Calculated properties

According to GGA-PBEsol, I4 In2 Sr1 [C2/m, monoclinic] (at 1 GPa) has a lowest optical phonon at the zone centre (negative if imaginary) of 28.13 cm⁻¹, a mean electronic relative permittivity of 6.035 and a long-wavelength refractive index (mean over directions) of 2.457. At the MACE-MPA-0 (machine-learned potential) level, Ce3 Fe1 N1 [Pm3̄m, cubic] (remark: not the ground state) shows a lowest optical phonon at the zone centre (negative if imaginary) of 45.96 cm⁻¹. According to r²SCAN, Co1 Pt3 [C2/m, monoclinic] ((001)-plane biaxial strain: +1.2%) has a lowest optical phonon at the zone centre (negative if imaginary) of 83.68 cm⁻¹. At the B3LYP level, Be1 Hg1 Mg2 S4 [R3m, rhombohedral] shows a lowest optical phonon at the zone centre (negative if imaginary) of 34.91 cm⁻¹. According to HSE12, Ti4RhAu3 [I4/mmm] has a lowest optical phonon at the zone centre (negative if imaginary) of 46.06 cm⁻¹. According to GGA-PBEsol, F2 Ga1 O8 P2 Sr2 [P2₁/c, monoclinic] ((001)-plane biaxial strain: +0.75%) has a lowest optical phonon at the zone centre (negative if imaginary) of 58.93 cm⁻¹. At the r2SCAN+D3(BJ)-ATM level, Bi1 La1 O6 Sc2 [R3, rhombohedral] shows a lowest optical phonon at the zone centre (negative if imaginary) of 83.96 cm⁻¹, a mean electronic relative permittivity of 5.123, a long-wavelength refractive index (mean over directions) of 2.264 and a birefringence (extraordinary less ordinary index) of -0.088. According to PET-OMAD-S (machine-learned potential), TiTaVRh [F-43m] has a lowest optical phonon at the zone centre (negative if imaginary) of 164.4 cm⁻¹. At the GGA-PBEsol level, Au1 Mg1 Rb1 Se2 [Cmme, orthorhombic] shows a lowest optical phonon at the zone centre (negative if imaginary) of 27.88 cm⁻¹, a mean electronic relative permittivity of 5.432 and a long-wavelength refractive index (mean over directions) of 2.331. At the PET-OMAD-S (machine-learned potential) level, Al1 Au2 [P2₁/m, monoclinic] shows a lowest optical phonon at the zone centre (negative if imaginary) of 48.92 cm⁻¹. At the HSE06 level, Hf3 Nb1 Ni2 [Fmm2, orthorhombic] shows a lowest optical phonon at the zone centre (negative if imaginary) of 91.32 cm⁻¹. At the WC level, Au1 Zn5 [P6̄2m, hexagonal] (at 10 GPa) shows a lowest optical phonon at the zone centre (negative if imaginary) of 120.9 cm⁻¹. At the MACE-MPA-0 (machine-learned potential) level, Fe2Ni9As [P4/mmm] shows a lowest optical phonon at the zone centre (negative if imaginary) of 93.46 cm⁻¹. According to HSE06, TiPd2 [I4/mmm] (-3% uniaxial strain along [001]) has a lowest optical phonon at the zone centre (negative if imaginary) of 144.4 cm⁻¹. At the PET-MAD-S 1.6 (machine-learned potential) level, Ag4 As1 Bi1 K2 [Pmm2, orthorhombic] shows a lowest optical phonon at the zone centre (negative if imaginary) of 40.43 cm⁻¹. At the GFN1-xTB (tight binding) level, AlGa3P4 [P3m1] (+3.6% shear strain between [0001] and [1-100]) shows a lowest optical phonon at the zone centre (negative if imaginary) of 58.06 cm⁻¹.